Calculated properties

Formula, Space group, Functional, Largest spin moment within a sphere [μB]
AgCu5F12, "P-1, no. 2", r2SCAN+U, 0.80